Calculated properties

When Cs$_3$Pu$_4$Br$_{12}$ [Im$\bar{3}$, #204] is calculated with r²SCAN+U, the magnitude of the Br quadrupole coupling constant is 74.5 MHz and the position of the highest-frequency peak in the bromine NQR spectrum is 37.4 MHz.
When Y$_2$RhIrGa [Imm2, #44] is calculated with r2SCAN meta-GGA, the magnitude of the Ga quadrupole coupling constant is 52.1 MHz and the position of the highest-frequency peak in the gallium NQR spectrum is 27.5 MHz.
When ZrZnSi [P-6m2] is calculated with r2SCAN meta-GGA, the magnitude of the Zn quadrupole coupling constant is 0.322 MHz, the position of the highest-frequency peak in the zinc NQR spectrum is 0.097 MHz, the electric field gradient (EFG) V$_{zz}$ at silicon nuclei is -0.21 ×10²¹ V/m² and the EFG asymmetry parameter η at the Si site is 0.00.
When Mg$_2$HfSn [P4/mmm, #123] is calculated with r2SCAN meta-GGA, the magnitude of the Hf quadrupole coupling constant is 337 MHz, the position of the highest-frequency peak in the hafnium NQR spectrum is 72.3 MHz, the electric field gradient (EFG) V$_{zz}$ at tin nuclei is 14.0 ×10²¹ V/m² and the EFG asymmetry parameter η at the Sn site is 0.00.
When Ba$_2$Pd$_6$BSb [R$\bar{3}$m, #166] is calculated with r2SCAN meta-GGA, the magnitude of the Pd quadrupole coupling constant is 91.1 MHz, the position of the highest-frequency peak in the palladium NQR spectrum is 26.1 MHz, the electric field gradient (EFG) V$_{zz}$ at boron nuclei is 0.30 ×10²¹ V/m², the EFG asymmetry parameter η at the B site is 0.00, the magnitude of the B quadrupole coupling constant is 0.293 MHz and the position of the highest-frequency peak in the boron NQR spectrum is 0.146 MHz.
When Mg$_3$PdIn [C2/m, #12] is calculated with r2SCAN meta-GGA, the magnitude of the In quadrupole coupling constant is 75.1 MHz and the position of the highest-frequency peak in the indium NQR spectrum is 11.7 MHz.
We ran r2SCAN meta-GGA on Sn6NbOF15 [Cc] and found that its magnitude of the O quadrupole coupling constant is 1.71 MHz and its position of the highest-frequency peak in the oxygen NQR spectrum is 0.464 MHz.
We ran r2SCAN meta-GGA on Bi2Ge3O9 [P63/m] and found that its magnitude of the Ge quadrupole coupling constant is 32.5 MHz and its position of the highest-frequency peak in the germanium NQR spectrum is 5.25 MHz.
When KGePo$_3$ [P$\bar{1}$, #2] is calculated with r²SCAN+rVV10, the magnitude of the Ge quadrupole coupling constant is 25.0 MHz and the position of the highest-frequency peak in the germanium NQR spectrum is 4.04 MHz.
When CaCoZn$_{11}$ [C2/m, #12] is calculated with r2SCAN meta-GGA, the magnitude of the Co quadrupole coupling constant is 7.34 MHz and the position of the highest-frequency peak in the cobalt NQR spectrum is 1.47 MHz.
We ran r2SCAN meta-GGA on ScZr$_2$Zn [Immm, #71] and found that its magnitude of the Zr quadrupole coupling constant is 34.9 MHz, its position of the highest-frequency peak in the zirconium NQR spectrum is 10.1 MHz, its electric field gradient (EFG) V$_{zz}$ at zinc nuclei is -1.08 ×10²¹ V/m², its EFG asymmetry parameter η at the Zn site is 0.92, its magnitude of the Zn quadrupole coupling constant is 3.19 MHz and its position of the highest-frequency peak in the zinc NQR spectrum is 0.854 MHz.
We ran r²SCAN+rVV10 on Cs$_3$MnZr$_7$Cl$_{20}$ [R$\bar{3}$c, #167] and found that its magnitude of the Mn quadrupole coupling constant is 1.60 MHz and its position of the highest-frequency peak in the manganese NQR spectrum is 0.481 MHz.
We ran r2SCAN meta-GGA on La6PdCu [I4/mmm] and found that its magnitude of the Cu quadrupole coupling constant is 12.8 MHz and its position of the highest-frequency peak in the copper NQR spectrum is 6.39 MHz.
We ran r²SCAN+rVV10 on BiSb [R3m] and found that its magnitude of the Sb quadrupole coupling constant is 77.6 MHz and its position of the highest-frequency peak in the antimony NQR spectrum is 23.3 MHz.
When BaZnO$_2$ [R$\bar{3}$m, #166] is calculated with r2SCAN meta-GGA, the magnitude of the Zn quadrupole coupling constant is 63.1 MHz, the position of the highest-frequency peak in the zinc NQR spectrum is 18.9 MHz, the electric field gradient (EFG) V$_{zz}$ at oxygen nuclei is 7.56 ×10²¹ V/m², the EFG asymmetry parameter η at the O site is 0.00, the magnitude of the O quadrupole coupling constant is 4.68 MHz and the position of the highest-frequency peak in the oxygen NQR spectrum is 1.40 MHz.
When RbGdP2S6 [P-1] is calculated with r²SCAN+rVV10, the magnitude of the Gd quadrupole coupling constant is 287 MHz and the position of the highest-frequency peak in the gadolinium NQR spectrum is 150 MHz.